Calculated properties

| compound | space group | functional | result |
|---|---|---|---|
| omega-phase titanium | - | SevenNet-l3i5 (machine-learned potential) | unit cell volume (3 atoms) 51.04 Å³ |
| Na4P2O7 | P212121 | r2SCAN | unit-cell volume (52 atoms) 671.3 Å³ |
| Sc6RuCu | I4/mmm | r2SCAN | unit cell volume (Z = 2) 335.2 Å³ |
| Mo2TiS6 | P-31m, #162 | rev-vdW-DF2 | cell volume V 159.6 Å³; number of atoms in the cell 9 |
| Cd4Zn2Se3STe2 | C2, #5 | r2SCAN | cell volume V (24 atoms) 671.5 Å³ |
| Ba2TiPbO6 | P4/mmm, #123 | SevenNet-l3i5 (machine-learned potential) | volume of the unit cell (Z = 1) 147.9 Å³ |
| Cu2Al2Te3Se | C2 | HISS | unit-cell volume 414.7 Å³; number of formula units Z 2 |
| PdHfO3 | R-3, #148 | PBE | unit cell volume (hexagonal axes, 30 atoms) 385.9 Å³ |
| Cd4S3Se | Cm, #8 | Stillinger-Weber (force field) | unit-cell volume 408.4 Å³; number of atoms in the cell 16; volume per atom 25.52 Å³ |
| NbTa3Si4 | Pmmm, #47 | r2SCAN | unit cell volume (8 atoms) 125.5 Å³ |
| Mo2IrAl9 | P312, #149 | AM05 | volume of the conventional unit cell (12 atoms) 178.1 Å³ |
| ScPaSe4 | R-3m, #166 | r2SCANh | unit cell volume (hexagonal axes) 446.2 Å³; number of atoms in the cell 18 |